Compound, Symmetry, Theory, Remark, Result
Pb4TeS3, Pm-3m, PET-MAD-S 1.6 (machine-learned potential), -, cell volume V 232.0 Å³; number of formula units Z 1
Pt2Al, Fm-3m, PBEsol, -, cell volume V (12 atoms) 190.8 Å³
hexagonal GaScMg, "P-62m, hexagonal", r2SCAN+D3(BJ)-ATM, -, cell volume V 176.4 Å³; number of formula units Z 3
SrPbRu2O6, I-42m, MACE-MPA-0 (machine-learned potential), -, cell volume V 254.0 Å³; number of formula units Z 2
orthorhombic Ni2Ta, "Cmmm, orthorhombic", r2SCAN, -, cell volume V (Z = 4) 154.0 Å³
orthorhombic Co12TiTa3, "Immm, orthorhombic", r2SCAN, doubtful, cell volume V (Z = 2) 386.3 Å³
monoclinic CdNa2Ge2Se6, "Cc, monoclinic", RPBE, it relaxed far from the starting structure, cell volume V 1475 Å³; number of formula units Z 4
D019 GaFe3, -, MACE-MPA-0 (machine-learned potential), -, cell volume V 97.95 Å³; number of atoms in the cell 8
tetragonal AlTlO2, "I-42d, tetragonal", r2SCAN, -, cell volume V (Z = 4) 242.6 Å³
monoclinic PtAgCl2F4, "C2/m, monoclinic", r2SCAN, -, cell volume V (16 atoms) 261.1 Å³
trigonal Zr2O, "P-3m1, trigonal", PBEsol, -, cell volume V (3 atoms) 47.20 Å³; volume per atom 15.73 Å³
brucite (MgH2O2), -, PET-OMat-S+D3(BJ) (machine-learned potential), -, cell volume V (Z = 1) 39.55 Å³; volume per atom 7.910 Å³